Simulation summary

With r2SCAN+U, we obtain for RbIn2PuBr6 in R3 an EFG Vzz (Rb) of 1.97 ×10²¹ V/m², an EFG asymmetry parameter η at the Rb site of 0.26, a size of the Rb NMR quadrupolar coupling CQ of 6.35 MHz and a frequency of the uppermost Rb NQR line of 3.21 MHz.

With r2SCAN+U+rVV10, we obtain for VOCl in Pmmn a specific heat at constant volume at 298 K of 0.593 J/(g K).